Calculated properties

| compound | space group | method | result |
|---|---|---|---|
| Na3N | P63/mmc | DFT (PBEsol) | unit cell volume (Z = 2) 129.0 Å³ |
| Al4P3As | Amm2 | MACE-MPA-0 (machine-learned potential) | cell volume 340.3 Å³; number of formula units Z 2 |
| In5AlAs2P4 | P1 | hybrid DFT (HSE06) | conventional cell volume 306.7 Å³; number of atoms in the cell 12 |
| W2RuPt2Si4 | P3m1 | hybrid DFT (HSE06) | conventional cell volume 146.6 Å³; number of atoms in the cell 9; volume per atom 16.29 Å³ |
| Sn7Si5 | Pm | SCAN | unit-cell volume (Z = 1) 334.4 Å³ |
| Cu6BiPS8 | F-43m | DFT (PBEsol) | unit cell volume 1182 Å³; number of atoms in the cell 64 |
| HgCd3Se4 | P-43m | r2SCAN+rVV10 | unit cell volume 228.3 Å³; number of atoms in the cell 8 |
| ScWCu2C | I4/mmm | DFT (r2SCAN) | conventional cell volume (Z = 4) 265.4 Å³ |
| PbGe2Si5 | Cm | DFT (r2SCAN) | volume of the conventional unit cell (16 atoms) 364.6 Å³ |
| TiNbFe | Imma | PET-OMat-S (machine-learned potential) | conventional cell volume (Z = 4) 187.6 Å³ |
| LiIn3W5O20 | Pc | DFT (r2SCAN) | unit-cell volume 701.8 Å³; number of atoms in the cell 58 |
| PtAg | Pmmn | DFT (PBEsol) | unit cell volume 63.00 Å³; number of formula units Z 2 |
| WC-type TaC | - | DFT (PBEsol) | unit cell volume 22.68 Å³; number of formula units Z 1; volume per atom 11.34 Å³ |
| HgZnSe2 | P3m1 | PET-OMAD-S (machine-learned potential) | unit cell volume 203.8 Å³; number of atoms in the cell 8 |
| Fe9Al8In4 | P1 | DFT (PBEsol) | volume of the conventional unit cell (Z = 1) 300.0 Å³; volume per atom 14.29 Å³ |
| AlOBr | Pmmn | r2SCAN+D4 | volume of the unit cell (6 atoms) 99.12 Å³ |